Calculated properties

- amorphous Ge36Si5Se59: r²SCAN with HSE06's shift (remark: a learned potential made the glass) refractive index (1550 nm) 2.842
- hexagonal strontium sulphate (space group P6₄22), 600 K: DFT-r2SCAN constant-volume volumetric heat capacity ρc_v 2.13 MJ/(m³ K)
- tetragonal HoIrSi₃ (space group I4mm), electron carriers: r²SCAN+SOC (remark: The undoped crystal's own electrons and holes change the coefficient by 10 μV/K or more up to 10²¹ per cm³ at 300 K, up to 10²¹ at 600 K and up to 10²¹ at 900 K, and the second set's often at heavier doping and lower temperature too. Those values, of which some even have their sign reversed, hang on the overlap, and on giving electrons and holes the same relaxation time. In the DFT code and without spin-orbit coupling, HSE06 gives these bands no gap) Seebeck coefficient α for a doping density of 1e+18/cm³ at 600 K 3 μV K⁻¹, Seebeck coefficient α for a doping density of 1e+19/cm³ at 600 K 3 μV K⁻¹, Seebeck coefficient α for a doping density of 1e+20/cm³ at 600 K 3 μV K⁻¹, Seebeck coefficient α for a doping density of 1e+21/cm³ at 600 K 2 μV K⁻¹
- tetragonal Ga₂AlBAs₄ (space group P4̄2m): evGW@r²SCAN theoretical smallest valence-to-conduction band gap at the same k-point 1.741 eV
- Al(111)/N-terminated Ti₃AlN(001): r²SCAN+rVV10 (remark: this method failed its lab check) separation work 2.39 J/m^2, work of adhesion Wad (at most 2γ_metal) 2.06 J/m^2, contact angle (CA) 0 degrees
- tetragonal V₄Ru₄Pt₅ (space group I4/m): DFT-r2SCAN vanadium electric field gradient (Vzz) -0.70 ×10²¹ V/m², electric field gradient asymmetry η at the vanadium nucleus 0.58, abs(CQ) for V 0.886 MHz, highest V NQR frequency 0.183 MHz, ruthenium electric field gradient (Vzz) 2.38 ×10²¹ V/m², electric field gradient asymmetry η at the ruthenium nucleus 0.69
- tetragonal LaHfRh (space group P4/nmm): DFT-r2SCAN abs(CQ) for Hf 1340 MHz, highest Hf NQR frequency 287 MHz, rhodium electric field gradient (Vzz) 5.84 ×10²¹ V/m², electric field gradient asymmetry η at the rhodium nucleus 0.00
- antiperovskite Sc₃InN (space group Pm3̄m), Sr_In, 1 in every 8 substituted: DFT-r2SCAN substitution energy 6.40 eV
- trigonal SrPtWO₆ (space group P312), 600 K: DFT-r2SCAN phonon thermal conductivity (κph) 2.4 W/m·K, lattice contribution to thermal conductivity in the isotopically pure limit 2.4 W/m·K, lattice thermal conductivity of a polycrystal with 100 nm grains 2.0 W/m·K, phonon thermal diffusivity 0.90 mm²/s, constant-volume volumetric heat capacity ρc_v 2.70 MJ/(m³ K), heat-capacity-weighted anharmonic linewidth-to-frequency ratio in percent 3.4
- tetragonal La₃Ni₂C₆ (space group I4/mmm): HSEsol mean density of states in a window of roughly ±0.4 eV centred on EF 0.483 states/eV per atom
- orthorhombic Ti₂TaCo₃ (space group Imma): DFT-r2SCAN Ta atomic magnetic moment μ(Ta) 0.13 μB
- orthorhombic Y₃MgIr₂PtZn₂ (space group Amm2): DFT-r2SCAN real part of the relative permittivity at 633 nm -6.4, imaginary permittivity ε″ at 633 nm 19
- monoclinic Cr₇Se₈ (space group C2/m), Nᵢ⁰, 30 atoms per supercell: DFT-r2SCAN mean density of states in a window of roughly ±0.4 eV centred on EF 0.429 states/eV per atom, degree of spin polarisation around EF 8.55 %, total magnetic moment per cell 7.906 μB, maximum site-projected spin moment 3.552 μB
- orthorhombic LaYTe₆ (space group Amm2): r²SCAN+rVV10 interlayer spacing in the crystal 13.09 angstrom, shortest distance between atoms in adjacent layers 4.32 angstrom
- orthorhombic LuNbGe₄ (space group Amm2), using the LuHfGe₄ cell parameters: DFT-PBEsol (remark: doubtful: it relaxed to a cell whose proportions differ from the given one's by over 8%) lowest q = 0 optical phonon frequency ν_opt (minus sign if imaginary) 80.75 cm⁻¹
- Cu6TiMoSe8 (space group P-42m): DFT-r2SCAN (remark: may be too low, without LO-TO splitting) highest lattice vibrational frequency 347 cm⁻¹
- hexagonal Mn₃Ge (space group P6₃/mmc): DFT-HSE06 (remark: doubtful) lowest q = 0 optical phonon frequency ν_opt (minus sign if imaginary) 95.02 cm⁻¹
- orthorhombic ordered In₀.₈Ga₀.₂P (space group Imm2): PET-OMAD-S+D3(BJ) (machine-learned potential) lowest q = 0 optical phonon frequency ν_opt (minus sign if imaginary) 52.97 cm⁻¹, lattice thermal conductivity at 300 K, averaged over x, y and z 28.25 W/m·K, average κL at 300 K (isotopically pure) 28.53 W/m·K
- monoclinic K₂LaHoS₄ (space group P2/m): r²SCAN+rVV10 (remark: 4f levels left out) ΔE_hull 14 meV per atom, volumetric mass density 3.94 g/cc
- tetragonal YSc₄Ir₅ (space group P4/mmm), Sc_Y⁰, 40-atom host supercell, chemical potentials taken from the elemental phases: r²SCAN+SOC (remark: doubtful: it includes the strain energy of another functional's geometry) E_f -0.50 eV
- tetragonal Mg₂ZnMoN₄ (space group I4̄2m): DFT-r2SCAN E_form -0.75 eV atom⁻¹
- Ba3Nb2MoO9 (space group P-3m1), at 300 K: r²SCAN+U (remark: metallic, and in good metals electrons carry most of the heat; the lattice part leaves out scattering by electrons, so may be too high) phonon thermal conductivity (κph) 8.3 W/m·K, lattice contribution to thermal conductivity in the isotopically pure limit 8.4 W/m·K, lattice thermal conductivity of a polycrystal with 100 nm grains 5.5 W/m·K, phonon thermal diffusivity 3.4 mm²/s, constant-volume volumetric heat capacity ρc_v 2.45 MJ/(m³ K), heat-capacity-weighted anharmonic linewidth-to-frequency ratio in percent 1.6
- NaTa₀.₅Nb₀.₅O₃/K₀.₅Na₀.₅NbO₃ interface grown on SrTiO₃(001): a dielectric-dependent hybrid+SOC valence-band edge of the first layer above that of the second layer -0.227 eV, theoretical band gap of the first layer 3.915 eV, theoretical band gap of the second layer 3.110 eV
- InAlSnF6 (space group Cm), holes: HSE06+SOC Seebeck coefficient α for a doping density of 1e+18/cm³ at 300 K 767 μV K⁻¹, Seebeck coefficient α for a doping density of 1e+19/cm³ at 300 K 569 μV K⁻¹, Seebeck coefficient α for a doping density of 1e+20/cm³ at 300 K 371 μV K⁻¹, Seebeck coefficient α for a doping density of 1e+21/cm³ at 300 K 176 μV K⁻¹